Calculated properties

| Formula | Symmetry | Theory | Strongest infrared line [cm-1] | Strongest infrared line's intensity [km/mol] | Total infrared intensity [km/mol] | Highest polar longitudinal frequency [cm-1] |
|---|---|---|---|---|---|---|
| MgGaO(BO3) | Pnma | r2SCAN meta-GGA | 1147 | 1248 | 5168 | 1499 |
| Sr2B2S5 | P1 | r²SCAN+rVV10 and r²SCAN | 763 | 1392 | 3738 | 972 |